compound & symmetry & theory & remark & result \\
\hline
Co-Cu-Al compound Co$_2$Cu$_3$Al$_5$ & P4/mmm & DFT-PBE & another spin order may be lower & net magnetic moment 0.71 μB/formula unit \\
BaCaSiO$_4$ & Pnma & DFT-r2SCAN & - & magnetic moment 0.00 μB per formula unit \\